tetragonal TaTi₅Pt₂ (P4̄m2) was studied in GGA-PBEsol, where its elastic constant C33 equals 336.6 GPa, its elastic constant C44 equals 68.83 GPa, its Poisson's ratio (Hill average) equals 0.307, its longitudinal speed of sound in a polycrystal equals 5.240 km/s, its transverse speed of sound in a polycrystal equals 2.765 km/s and its elastic Debye temperature equals 367.6 K.
Within GGA-PBEsol, tetragonal SrZn₂P₂ (I4/mmm) is found to have a lowest optical phonon at the zone centre (negative if imaginary) of 73.97 cm⁻¹.